Computed values

tetragonal Ga₂S₈Zn₅ (I4̄m2) was studied in PET-OMat-S (machine-learned potential), where its unit cell volume (Z = 2) equals 624.0 Å³ and its volume per atom equals 20.80 Å³.
BaPbSn2O6 (P4/mmm) was studied in r2SCAN, where its unit cell volume equals 138.7 Å³ and its number of formula units Z equals 1.
Within MACE-MPA-0 (machine-learned potential), hexagonal AuC₂STi₄ (P6̄m2) is found to have a unit cell volume of 106.5 Å³ and a number of atoms in the cell of 8.
Within r2SCAN+rVV10, orthorhombic GaRb₂Sb₂ (Pnma) is found to have a unit cell volume of 1524 Å³ and a number of atoms in the cell of 40.
KMnP2Se7 (P1) was studied in r2SCAN+rVV10, where its unit cell volume equals 292.7 Å³ and its number of formula units Z equals 1.
Within r2SCAN, orthorhombic BaPd₂Sn (Pnma) is found to have a unit cell volume of 389.3 Å³ and a number of formula units Z of 4.
monoclinic B₂Br₅Cl (Pm) was studied in PET-MAD-S 1.6+D3(BJ) (machine-learned potential), where its unit cell volume equals 234.4 Å³ and its number of formula units Z equals 1.
tetragonal AuIn₂La₃ (P4/mmm) was studied in vdW-DF2, where its unit cell volume (6 atoms) equals 194.4 Å³.
Within HSE06, orthorhombic P₂Sc₃Se (Immm) is found to have a unit cell volume (Z = 2) of 229.0 Å³.
orthorhombic Al₂SnY₂ (Cmmm) was studied in r2SCAN, where its unit cell volume (Z = 2) equals 230.1 Å³.
Ti3Ta6Mo2W (Immm) was studied in PBEsol, where its unit cell volume (Z = 2) equals 401.5 Å³ and its volume per atom equals 16.73 Å³.
Within r2SCAN, orthorhombic Ge₂ScY₂ (Immm) is found to have a unit cell volume of 231.9 Å³ and a number of formula units Z of 2.
Within LDA, hexagonal MgRh₅ (P6̄2m) is found to have a unit cell volume of 81.42 Å³, a number of formula units Z of 1 and a volume per atom of 13.57 Å³.
cubic Ba₂O₆TiZr (Fm3̄m) was studied in PET-OMAD-S (machine-learned potential), where its unit cell volume (40 atoms) equals 541.2 Å³ and its volume per atom equals 13.53 Å³.
monoclinic Cu₂SSe₃SiZn (Cm) was studied in PBEsol+U, where its unit cell volume equals 316.1 Å³ and its number of formula units Z equals 2.
Within PET-OMat-S+D3(BJ) (machine-learned potential), trigonal Ga₂SiTe (P3m1) is found to have a unit cell volume of 102.2 Å³ and a number of atoms in the cell of 4.
Within r2SCAN+SOC, orthorhombic BaMgZn₂ (Amm2) is found to have a unit cell volume (Z = 2) of 221.5 Å³ and a volume per atom of 27.69 Å³.
Zn2PN3 (Cmc21) was studied in PBEsol, where its unit cell volume (Z = 4) equals 249.8 Å³.
Within r2SCAN, tetragonal Co₂P (P4/nmm) is found to have a unit cell volume (6 atoms) of 64.98 Å³.
monoclinic AgAl₈IrPt₄ (P2/m) was studied in PET-OMat-S (machine-learned potential), where its unit cell volume (14 atoms) equals 221.3 Å³ and its volume per atom equals 15.81 Å³.
Within PBEsol, orthorhombic Al₄MoTi (Amm2) is found to have a unit cell volume of 182.4 Å³ and a number of formula units Z of 2.
Ti6InBi (Amm2) was studied in PBEsol, where its unit cell volume equals 285.0 Å³, its number of formula units Z equals 2 and its volume per atom equals 17.81 Å³.
Within rVV10, trigonal Cr₂MnO₈ (P3̄) is found to have a unit cell volume (Z = 1) of 147.0 Å³.
TlInCd2F4Cl2 (I4mm) was studied in LDA, where its unit cell volume equals 389.1 Å³, its number of formula units Z equals 2 and its volume per atom equals 19.45 Å³.
orthorhombic Li₂Se₂SnSrTe₂ (Fmm2) was studied in r2SCAN-L, where its unit cell volume equals 925.5 Å³ and its number of atoms in the cell equals 32.
monoclinic Cr₃FeV₄ (C2) was studied in HSE06, where its unit cell volume (Z = 2) equals 188.8 Å³.
orthorhombic AuBa₂Pt (Amm2) was studied in r2SCAN, where its unit cell volume (Z = 2) equals 252.1 Å³ and its volume per atom equals 31.51 Å³.
monoclinic HfO₁₀VW₂ (Cm) was studied in PBEsol, where its unit cell volume equals 370.8 Å³ and its number of atoms in the cell equals 28.
triclinic As₂CuO₆ (P1̄) was studied in rev-vdW-DF2, where its unit cell volume (Z = 1) equals 125.0 Å³.
cubic Al₄MgO₈Zn (F4̄3m) was studied in PBEsol, where its unit cell volume equals 531.7 Å³, its number of formula units Z equals 4 and its volume per atom equals 9.495 Å³.
Within PBEsol, hexagonal As₂Cs₄KRb (P6̄2m) is found to have a unit cell volume of 1043 Å³ and a number of formula units Z of 3.
Within HSE06, tetragonal CoMnZn₄ (P4/mmm) (remark: doubtful) is found to have a unit cell volume of 86.34 Å³ and a number of atoms in the cell of 6.